{"formula": "C14H14CdN2O5S2", "sg": "C2/c", "xc": "r2SCAN+rVV10", "modulus of rigidity (G) [GPa]": 7.2, "Young's modulus (Y) [GPa]": 19.3, "Poisson's ratio ν": 0.33, "mass per unit volume [g cm⁻³]": 1.96, "bulk modulus (K) [GPa]": 17.7, "universal anisotropy factor AU": 3.7}
{"formula": "Ca2ZnSn2", "sg": "C2/m", "xc": "DFT (r2SCAN)", "modulus of rigidity (G) [GPa]": 29.7, "Young's modulus (Y) [GPa]": 73.5, "Poisson's ratio ν": 0.24, "mass per unit volume [g cm⁻³]": 4.81, "bulk modulus (K) [GPa]": 46.5, "universal anisotropy factor AU": 0.11}